DFT results

[r2SCAN+SOC] Ba-Cu-Au-Zn compound Ba8Cu3Au3Zn2 (No. 1) (remark: doubtful: it includes the strain energy of another functional's geometry): energy per atom referenced to the Fmm2-ordered phase with 100% unlike pairs = 2.449 meV per atom